Zr2CoPd (C2/m) by r2SCAN meta-GGA → compression modulus 139 GPa
Sc2ZrN (Immm) by r2SCAN+rVV10 → volume per atom 18.2 Å3/atom
La5YN6 (C2/m) by r2SCAN with spin–orbit coupling (remark: The undoped crystal's own electrons and holes change the coefficient by 10 μV/K or more up to 10¹⁸ per cm³ at 300 K, up to 10²⁰ at 600 K and up to 10²⁰ at 900 K, and the second set's often at heavier doping and lower temperature too. Those values, of which some even have their sign reversed, hang on the gap, and on giving electrons and holes the same relaxation time. r2SCAN usually makes a gap too narrow. HSE06 gives these bands a gap of 0.74 eV) → undoped electrical conductivity over relaxation time along the best-conducting direction at 300 K 0.034 ×10¹⁸ per Ω m s, undoped electrical conductivity over relaxation time along the best-conducting direction at 600 K 1.1 ×10¹⁸ per Ω m s, undoped electrical conductivity over relaxation time along the best-conducting direction at 900 K 4.8 ×10¹⁸ per Ω m s, relaxation-time-normalized conductivity at 300 K (undoped, second-highest principal value) 0.029 ×10¹⁸ per Ω m s, relaxation-time-normalized conductivity at 600 K (undoped, second-highest principal value) 0.97 ×10¹⁸ per Ω m s, relaxation-time-normalized conductivity at 900 K (undoped, second-highest principal value) 4.2 ×10¹⁸ per Ω m s
MgHgCd2Se4 (I-42m) by perturbation theory (r2SCAN) → high-frequency dielectric constant ε∞ used in the AMSET calculation 6.5
CaYGa2 (P4/mmm) by r2SCAN meta-GGA → bulk resistivity times mean free path along the axis where the product is largest 16.7 ×10⁻¹⁶ Ω m²
BaAgScSe2S (Cmcm), holes by r2SCAN with spin–orbit coupling → peak relaxation-time-normalized power factor at 300 K with S at least 100 μV K⁻¹ in absolute value 3.5 ×10¹⁰ W/(m K² s), peak relaxation-time-normalized power factor at 600 K with S at least 100 μV K⁻¹ in absolute value 14 ×10¹⁰ W/(m K² s)
SnO (Pmn21), interstitial lithium (Li_i) by r2SCAN+rVV10 with HSE06 band edges → E(1+/0) - E_VBM 2.04 eV, E_CBM - E(1+/0) 0.04 eV
La2Pd3Ga (Fmmm) by r2SCAN meta-GGA → CIE L* 73, a* 5, CIELAB b* -1, C* 5